## ordered ZnSe₀.₅S₀.₅ (P4̄m2, no. 115)
DFT-r2SCAN results
volume V at T = 300 K: 21.29 Å3/atom
theoretical density at a temperature of 300 K: 4.71 g cm⁻³
static bulk modulus: 71 GPa
bulk modulus B at 0 K: 70 GPa
bulk modulus B at 300 K: 69 GPa
C_p(300 K): 46.6 J/(mol K)